With r²SCAN, we obtain for ordered Sr2.5Ca0.5Mg2 (space group No. 123) an energy above hull of 41 meV/atom, a cohesive energy of 1.82 eV/atom, a states at Fermi level of 0.98 per eV per atom, an unenhanced Sommerfeld coefficient of 11.50 mJ/(mol K²) and a density of 2.42 g/cm³. Calculations on ordered LaCo2Sb1.5As0.5 (space group No. 38) with PBEsol+DMFT yield an electronic heat capacity coefficient γ of 41.905 mJ/(mol K²). With self-consistent phonons (a learned potential corrected by r2SCAN+rVV10, on DFT's structure as the potential relaxed it when warm), we obtain for chalcopyrite AgInTe2 (temperature: 300) a vibrational free energy at 300 K by SCPH in a potential corrected to r2SCAN of -68.5 meV per atom, a vibrational entropy at 300 K by SCPH in a potential corrected to r2SCAN of 190.8 J/(mol K), a temperature from which it is stable by SCPH in a potential corrected to r2SCAN of 0.0 K and an anharmonicity σ, without zero-point motion, at 300 K by SCPH in a potential corrected to r2SCAN of 0.30. With PBEsol+DMFT, we obtain for a (001) film of Pd4Ni (about 9 Å thick ({100} on the underlying cubic axes), with Pt for the outermost Pd) an electronic heat capacity coefficient γ of 32.305 mJ/(mol K²). Calculations on SnGe2SiO8 (space group C2/m) with PET-OMAD-S (machine-learned potential) yield a lowest optical phonon at the zone centre (negative if imaginary) of 153.2 cm⁻¹, a mean linear thermal expansion coefficient at 300 K of 5.480 10⁻⁶/K, a mean Grüneisen parameter at 300 K of 1.207, a heat capacity at constant pressure at 300 K of 206.6 J/(mol K) and an entropy at 298.15 K of 167.2 J/(mol K). Calculations on Zr3Pd2Zn9 intermetallic (space group No. 71) with r²SCAN yield an energy above hull of 32 meV/atom, a cohesive energy of 3.14 eV/atom, a states at Fermi level of 0.35 per eV per atom, an unenhanced Sommerfeld coefficient of 11.5 mJ/(mol K²) and a density of 8.02 g/cm³. With PBEsol+DMFT, we obtain for YScIrNi intermetallic (space group No. 216) an electronic heat capacity coefficient γ of 5.828 mJ/(mol K²). With r2SCAN, harmonic, we obtain for the nickel beryllium silicide Ni4BeSi (space group No. 123) a ratio of the lowest phonon gap's upper edge to its lower (1 if there is no gap) by r2SCAN of 1.39, a zero-point energy by r2SCAN of 50.4 meV per atom, a vibrational entropy at 298 K by r2SCAN of 138.0 J/(mol K) and a harmonic heat capacity per volume at 298 K by r2SCAN of 3.6 MJ/(m³·K).